{"compound": "NaHf2N3", "space_group": "P-3m1", "method": "mBEEF", "cell volume V (Z = 1) [Å³]": 73.79, "volume per atom [Å³]": 12.30}
{"compound": "Nb₃ZrN₄", "space_group": "#221", "method": "HSE", "unit cell volume [Å³]": 86.61, "number of formula units Z": 1}